Calculated properties

We ran r²SCAN+D3(BJ) on Sb2AsS2 (C2/m) (at 3 GPa) (remark: without LO-TO splitting) and found that its highest zone-center phonon is 335 cm⁻¹.